First-principles data

Crystal	Symmetry	Theory	Result
monoclinic Pt$_8$GeSi$_7$	Pm, #6	PET-OMat-S (machine-learned potential)	volume of the unit cell 248.0 Å³; number of atoms in the cell 16; volume per atom 15.50 Å³
Li3TaO4	Pmn21	r2SCAN	volume of the unit cell 178.6 Å³; number of formula units Z 2
trigonal In$_3$Pd$_2$	P$\bar{3}$m1, #164	PET-OMat-S (machine-learned potential)	volume of the unit cell (5 atoms) 104.1 Å³
orthorhombic Li$_4$Cs$_2$AsSb	Pmm2, #25	PBEsol	volume of the unit cell 229.0 Å³; number of formula units Z 1; volume per atom 28.63 Å³
monoclinic Al$_2$TiTa$_2$W$_3$	Pm, #6	EAM (force field)	volume of the unit cell 140.2 Å³; number of atoms in the cell 8
Ga4Se3S	Pmc21	r2SCAN+D3(BJ)	volume of the unit cell (16 atoms) 381.7 Å³
orthorhombic Al$_4$InP$_3$As$_2$	Imm2, #44	PBEsol	volume of the unit cell 446.7 Å³; number of atoms in the cell 20
rhombohedral Th$_2$CN	R$\bar{3}$m, #166	PBE	volume of the unit cell (hexagonal axes, 12 atoms) 220.8 Å³
CoRhAs2	Pmc21	PBEsol	volume of the unit cell 112.6 Å³; number of formula units Z 2
ThCr2Si2-type Pd$_2$LaAs$_2$	-	rev-vdW-DF2	volume of the unit cell (10 atoms) 195.3 Å³
trigonal Al$_3$Ti$_3$CN$_5$	P3m1, #156	PET-OMat-S (machine-learned potential)	volume of the unit cell 110.5 Å³; number of formula units Z 1
tetragonal BiSrK	P4/nmm, #129	PBEsol	volume of the unit cell (6 atoms) 267.5 Å³
trigonal MgCaO$_2$	P3$_1$21, #152	rigid-ion Morse (force field)	volume of the unit cell (Z = 3) 169.9 Å³
hexagonal Al$_3$ZnTi$_2$	P6$_3$/mmc, #194	LDA	volume of the unit cell (12 atoms) 178.1 Å³; volume per atom 14.84 Å³
cubic Si$_3$P$_2$S$_3$	Fm$\bar{3}$m, #225	r2SCAN	volume of the unit cell (128 atoms) 3686 Å³
tetragonal Ta$_3$Ca$_2$NaO$_{10}$	I$\bar{4}$m2, #119	r2SCAN+rVV10	volume of the unit cell 440.6 Å³; number of atoms in the cell 32; volume per atom 13.77 Å³